- Zr2Co3Sn2 (R3m): r2SCAN meta-GGA density of states at the Fermi level 0.62 per eV per atom
- Li2TaO3 (Immm): r2SCAN meta-GGA density of states at the Fermi level 0.18 per eV per atom